| formula | symmetry | method | Os 5d PDOS at E$_F$ (states/eV/Os atom) | O 2p PDOS at E$_F$ (states/eV/O atom) | Cl 3p PDOS at E$_F$ (states/eV/Cl atom) |
|---|---|---|---|---|---|
| K$_2$Os$_3$O$_5$Cl$_7$ | C2/c | r2SCAN | 0.31 | 0.095 | 0.022 |